| compound | space group | theory | result |
|---|---|---|---|
| SiY3Zn3 | Imm2, #44 | r²SCAN | shear modulus 44.2 GPa; elastic modulus 110 GPa; lateral contraction ratio ν 0.25; density 5.30 g/cc; modulus of hydrostatic compression 71.6 GPa; universal elastic anisotropy index 0.48 |
| C22H15Cl2O6P | P1 | r²SCAN+rVV10 | shear modulus 5.2 GPa; elastic modulus 13.6 GPa; lateral contraction ratio ν 0.31; density 1.56 g/cc; modulus of hydrostatic compression 11.7 GPa; universal elastic anisotropy index 2.6 |
| Al8Ga3Sr3 | Immm, #71 | r²SCAN | shear modulus 31.3 GPa; elastic modulus 78.0 GPa; lateral contraction ratio ν 0.25; density 3.73 g/cc; modulus of hydrostatic compression 51.0 GPa; universal elastic anisotropy index 0.23 |
| BaPd | P63/mmc | r²SCAN | shear modulus 14.7 GPa; elastic modulus 39.5 GPa; lateral contraction ratio ν 0.34; density 6.50 g/cc; modulus of hydrostatic compression 40.6 GPa; universal elastic anisotropy index 0.17 |
| IrSiTb | Pnma, #62 | GGA-PBEsol | shear modulus 71 GPa; elastic modulus 184 GPa |
| Ni4Pd | Immm, #71 | r²SCAN | shear modulus 89.0 GPa; elastic modulus 233 GPa; lateral contraction ratio ν 0.31; density 9.84 g/cc; modulus of hydrostatic compression 206 GPa; universal elastic anisotropy index 0.84 |
| TaTe6Zr2 | C2/m, #12 | r²SCAN+rVV10 | shear modulus 21.6 GPa; elastic modulus 52.2 GPa; lateral contraction ratio ν 0.21; density 7.05 g/cc; modulus of hydrostatic compression 27.6 GPa; universal elastic anisotropy index 1.3 |
| Se2Te2Y3 | C2/m, #12 | r²SCAN+rVV10 | shear modulus 31.0 GPa; elastic modulus 77.2 GPa; lateral contraction ratio ν 0.24; density 5.51 g/cc; modulus of hydrostatic compression 50.3 GPa; universal elastic anisotropy index 0.78 |